Computed values

According to r2SCAN+U, NiTiGeO₅ in Cc has a unit-cell volume (Z = 4) of 322.9 Å³ and a volume per atom of 10.09 Å³.

At the MEAM (force field) level, Co (cobalt metal) in Fm3̄m shows a unit cell volume of 44.23 Å³, a number of atoms in the cell of 4 and a volume per atom of 11.06 Å³.

At the r2SCAN+U level, Ba3NiO4 in R-3 shows a volume of the conventional unit cell (hexagonal axes) of 889.4 Å³, a number of formula units Z of 6 and a volume per atom of 18.53 Å³.

At the LDA level, Ti₂CoAl₈ in P4/mmm shows a volume of the unit cell of 162.3 Å³, a number of atoms in the cell of 11 and a volume per atom of 14.75 Å³.

According to r²SCAN, Mg₃Ag₁₃ in P4mm has a unit cell volume of 278.2 Å³ and a number of atoms in the cell of 16.

At the GGA-PBE level, NaCd₃ in Pm3̄m shows a unit cell volume of 95.88 Å³ and a number of atoms in the cell of 4.

At the r²SCAN level, HgBF₄ in C2 shows a conventional cell volume of 363.8 Å³, a number of atoms in the cell of 24 and a volume per atom of 15.16 Å³.

According to r²SCAN, Hf₂B in R3̄m has a cell volume (hexagonal axes, Z = 3) of 159.6 Å³ and a volume per atom of 17.73 Å³.

At the r²SCAN level, MnV₂N₃ in P6̄2m shows a volume of the conventional unit cell of 51.00 Å³ and a number of atoms in the cell of 6.

According to GGA-PBE, Li2NaSi in I4/mmm has a volume of the unit cell (8 atoms) of 138.5 Å³ and a volume per atom of 17.32 Å³.

According to LDA, cubic germanium(II) telluride in Fm3̄m has a conventional cell volume (8 atoms) of 203.7 Å³.

At the r²SCAN level, Cr₂Mn₃Ni₉P₇ in P6̄ shows a unit cell volume of 241.9 Å³ and a number of atoms in the cell of 21.

According to r²SCAN, AgInSe₂ (AISe) in R3̄m has a unit cell volume (hexagonal axes, Z = 3) of 270.7 Å³.

According to BEEF-vdW, Mn₄HgGaC₂ in P6̄m2 has a unit cell volume (8 atoms) of 97.95 Å³.

At the GGA-PBEsol level, Ru₅Ni₂Ge₄ in P3m1 shows a unit cell volume of 150.9 Å³ and a number of formula units Z of 1.

At the r²SCAN level, YCu3AgBe in R3m shows a unit cell volume (hexagonal axes, Z = 3) of 257.8 Å³.

At the GGA-PBE level, CoPt₃Si₄ in I4mm shows a unit cell volume of 223.2 Å³ and a number of atoms in the cell of 16.

At the r2SCAN+rVV10 level, CsAlP₂Se₂S₅ in C2 shows a unit cell volume of 571.8 Å³ and a number of formula units Z of 2.

According to EAM (force field), W4Mo4CoNi in P1 has a cell volume V of 152.3 Å³ and a number of formula units Z of 1.

According to SevenNet-0 (machine-learned potential), Sr₂LaTaO₆ in P4/mmm has a cell volume V of 162.0 Å³, a number of atoms in the cell of 10 and a volume per atom of 16.20 Å³.

At the r²SCAN level, Sr₃Zr₂O₇ in Cmcm shows a volume of the conventional unit cell of 710.9 Å³ and a number of atoms in the cell of 48.

At the HSE level, Zn2GaAl in C2/m (remark: doubtful: it relaxed to a cell whose proportions differ from the given one's by over 8%) shows a volume of the conventional unit cell of 129.4 Å³ and a number of formula units Z of 2.

At the PBE+D3(BJ) level, CuAgAl2Se4 in I-4 shows a unit cell volume (16 atoms) of 373.0 Å³ and a volume per atom of 23.32 Å³.

According to HSE, Cu₂GaBTe₃Se in P1 has a unit cell volume (Z = 1) of 186.3 Å³ and a volume per atom of 23.28 Å³.

At the GGA-PBEsol level, Au₃Ag in I4/mmm shows a unit cell volume of 135.1 Å³ and a number of atoms in the cell of 8.

According to r2SCAN+U, CrNpMoO6 in P-31c has a cell volume (Z = 2) of 212.9 Å³ and a volume per atom of 11.83 Å³.

According to r2SCAN-L, FeIr₂Al₄ in I4/mmm has a cell volume V of 201.4 Å³ and a number of formula units Z of 2.

According to r²SCAN, Ba₃NiC₄ in C2/m has a cell volume of 337.1 Å³, a number of atoms in the cell of 16 and a volume per atom of 21.07 Å³.

At the r²SCAN level, Cs6CdSe4 in P63mc shows a unit cell volume of 941.6 Å³ and a number of formula units Z of 2.

According to GGA-PBEsol, CsRb3Cl4 in Pm-3m has a volume of the conventional unit cell of 294.4 Å³ and a number of atoms in the cell of 8.

At the GGA-PBEsol level, ScPtNiCu in Pmmm shows a volume of the conventional unit cell of 54.87 Å³ and a number of formula units Z of 1.

According to HSE, Cu8GaSi2 in Immm has a unit cell volume (22 atoms) of 278.7 Å³ and a volume per atom of 12.67 Å³.